DFT results

* VNi5 (Cmmm): PBEsol+DMFT coefficient of the T-linear term in the electronic heat capacity 18.912 mJ/(mol K²)
* RuZnBa2O6 (Fm-3m): r²SCAN energy above the hull (EAH) 12 meV/atom, E_coh 4.95 eV per atom, density of states at the Fermi energy 0.65 per eV per atom, bare Sommerfeld coefficient 15.2 mJ/(mol K²), mass per unit volume 6.79 g/cm³
* MoCo2Rh (Cmcm): r²SCAN energy above the hull (EAH) 70 meV/atom, E_coh 5.16 eV per atom, density of states at the Fermi energy 0.54 per eV per atom, bare Sommerfeld coefficient 5.04 mJ/(mol K²), mass per unit volume 10.53 g/cm³
* Sc13Hf3 (Amm2): r²SCAN energy above the hull (EAH) 15 meV/atom, E_coh 4.45 eV per atom, density of states at the Fermi energy 0.81 per eV per atom, bare Sommerfeld coefficient 30.6 mJ/(mol K²), mass per unit volume 4.79 g/cm³, formation energy with SOC 0.011 eV per atom
* Pt7V(1 0 0) (I4/mmm), film thickness 3.9 Å: PBEsol+DMFT coefficient of the T-linear term in the electronic heat capacity 21.400 mJ/(mol K²)
* TlRuO4 (P21/c): PET-OMat, harmonic, on a structure that the potential relaxed and DFT didn't ω_upper/ω_lower of the lowest phonon gap (MLIP, 1 if none) 1.05, zero-point energy from a machine-learned potential 57.8 meV/atom, vibrational entropy at 298 K from a machine-learning potential 138.0 J/(mol K)
* MoRh (P4/mmm): PET-OMAD-S (machine-learned potential) frequency of the lowest Γ-point optical mode (negative values denote imaginary frequencies) 156.7 cm⁻¹, isotropically averaged linear thermal expansion coefficient (TEC) at 300 K 10.09 ×10⁻⁶ K⁻¹, linear thermal expansion coefficient perpendicular to the c axis at 300 K 9.543 ×10⁻⁶ K⁻¹, c-axis coefficient of thermal expansion (CTE) at 300 K 11.17 ×10⁻⁶ K⁻¹, heat-capacity-weighted average of the mode Grüneisen parameters at 300 K 2.899, isobaric heat capacity at 300 K 48.48 J/(mol K)
* Mg2NbGa4 (I4/mmm): r²SCAN energy above the hull (EAH) 97 meV/atom, E_coh 3.20 eV per atom, density of states at the Fermi energy 0.36 per eV per atom, bare Sommerfeld coefficient 6.02 mJ/(mol K²), mass per unit volume 5.43 g/cm³
* Sr6AuZn2 (C2/m): r²SCAN energy above the hull (EAH) 56 meV/atom, E_coh 2.14 eV per atom, density of states at the Fermi energy 0.78 per eV per atom, bare Sommerfeld coefficient 16.47 mJ/(mol K²), mass per unit volume 4.17 g/cm³
* YCa3S4 (Pmmm): r²SCAN energy above the hull (EAH) 17 meV/atom, E_coh 5.17 eV per atom, density of states at the Fermi energy 0.25 per eV per atom, bare Sommerfeld coefficient 4.64 mJ/(mol K²), mass per unit volume 3.13 g/cm³
* Al5Cu4Rh (P4/m): PBEsol+DMFT coefficient of the T-linear term in the electronic heat capacity 4.77 mJ/(mol K²)
* Nb2AuAl3 (P63/mmc): r²SCAN energy above the hull (EAH) 0.0 meV/atom, E_coh 5.03 eV per atom, density of states at the Fermi energy 0.28 per eV per atom, bare Sommerfeld coefficient 3.96 mJ/(mol K²), mass per unit volume 8.03 g/cm³, formation energy with SOC -0.539 eV per atom
* PdNiSr6Ba4 (Pmmm): PBEsol+DMFT coefficient of the T-linear term in the electronic heat capacity 31.28 mJ/(mol K²)
* Y3Mg2RhPt2Zn (Amm2): r²SCAN energy above the hull (EAH) 17 meV/atom, E_coh 4.70 eV per atom, density of states at the Fermi energy 0.53 per eV per atom, bare Sommerfeld coefficient 11.25 mJ/(mol K²), mass per unit volume 7.88 g/cm³, formation energy with SOC -0.899 eV per atom
* Y5Zn3 (P4/mmm): r²SCAN energy above the hull (EAH) 20 meV/atom, E_coh 3.41 eV per atom, density of states at the Fermi energy 0.78 per eV per atom, bare Sommerfeld coefficient 14.72 mJ/(mol K²), mass per unit volume 5.23 g/cm³
* Al2Cu2Pt2TiSc (P-4m2): r²SCAN energy above the hull (EAH) 29 meV/atom, E_coh 5.20 eV per atom, density of states at the Fermi energy 0.49 per eV per atom, bare Sommerfeld coefficient 9.20 mJ/(mol K²), mass per unit volume 9.29 g/cm³, formation energy with SOC -0.812 eV per atom